Calculated properties

Formula	Symmetry	Theory	Result
InCsI4	P21/c	r²SCAN+rVV10	electron density of states mass 1.3 m_e; effective density of conduction states at 300 K 3.6e+19 per cm³; distance to the next conduction band 0.00 eV; hole mass 1.4 m_e; hole density of states mass 3.6 m_e; effective density of valence states at 300 K 1.7e+20 per cm³
NaU3O8	P-62m	r²SCAN+U	electron density of states mass 5.4 m_e; effective density of conduction states at 300 K 3.2e+20 per cm³; distance to the next conduction band of its spin 0.06 eV; hole mass 11 m_e; hole density of states mass 12 m_e; effective density of valence states at 300 K 1e+21 per cm³
NpY$_3$Na$_3$S$_8$	No. 166	r2SCAN meta-GGA	electron density of states mass 7.8 m_e; effective density of conduction states at 300 K 5.5e+20 per cm³; distance to the next conduction band of its spin 0.02 eV; hole mass 13 m_e; hole density of states mass 9.0 m_e; effective density of valence states at 300 K 6.8e+20 per cm³
NpHgSr$_2$S$_5$	No. 36	r²SCAN+rVV10	electron density of states mass 6.5 m_e; effective density of conduction states at 300 K 4.2e+20 per cm³; distance to the next conduction band of its spin 0.00 eV; distance to the conduction bottom of the other spin 0.77 eV; hole mass 0.88 m_e; hole density of states mass 0.64 m_e
Au3InTiTe4	P-43m	r²SCAN+rVV10	electron density of states mass 4.7 m_e; effective density of conduction states at 300 K 2.5e+20 per cm³; distance to the next conduction band 0.12 eV; hole mass 0.55 m_e; hole density of states mass 1.2 m_e; effective density of valence states at 300 K 3.2e+19 per cm³
GaBa$_2$SbO	No. 11	r²SCAN+rVV10	electron density of states mass 0.29 m_e; effective density of conduction states at 300 K 4e+18 per cm³; distance to the next conduction band 0.39 eV; hole mass 0.52 m_e; hole density of states mass 1.2 m_e; effective density of valence states at 300 K 3.4e+19 per cm³
GeO2	C2/c	r2SCAN meta-GGA	electron density of states mass 0.37 m_e; effective density of conduction states at 300 K 5.7e+18 per cm³; distance to the next conduction band 2.35 eV; hole mass 6.3 m_e; hole density of states mass 8.3 m_e; effective density of valence states at 300 K 6e+20 per cm³
SrHfO3	P4/mbm	r2SCAN meta-GGA	electron density of states mass 1.0 m_e; effective density of conduction states at 300 K 2.6e+19 per cm³; distance to the next conduction band 0.00 eV; hole mass 1.8 m_e; hole density of states mass 3.3 m_e; effective density of valence states at 300 K 1.5e+20 per cm³